Calculated properties

1. Be3ZnTe4(102) slab (space group C2, #5): r2SCAN surface ionization energy 5.52 eV
2. Ni3Hf2Si4 (space group Cmce, #64): r2SCAN calculated band gap 0.00 eV
3. C14H18Br2N2 (space group P1): r2SCAN+rVV10 shifted to the HSE06 gap refractive index at 589 nm (at 34° from b) 1.63, refractive index at 589 nm (at 31° from c) 1.89, refractive index at 589 nm (at 36° from a) 2.00
4. AuPd4Sr2Ge3 (space group P-4m2, #115): r2SCAN field gradient Vzz (Sr) 0.97 ×10²¹ V/m², field gradient's asymmetry (Sr) 0.25, quadrupole coupling size (Sr) 7.17 MHz, highest NQR line (Sr) 1.19 MHz
5. WHgO4 (space group C2/c, #15): HSE06 calculated least direct gap 4.01 eV
6. schaurteite (Ca3Ge(SO4)2(OH)6·3H2O): r2SCAN mean Bader basin volume (Ca) 11.9 Å³, mean Bader basin volume (Ge) 6.1 Å³, mean Bader basin volume (H) 1.9 Å³, mean Bader basin volume (S) 3.5 Å³, mean Bader basin volume (O) 15.6 Å³
7. cubic PbRbCl3: HSE06 calculated least direct gap 2.65 eV, calculated band gap with spin-orbit coupling 1.33 eV, calculated least direct gap with spin-orbit coupling 1.33 eV
8. Ag6(PF6)F6 (space group R-3): r2SCAN magnetisation 0.040 T, spin polarisation at Fermi level -93 %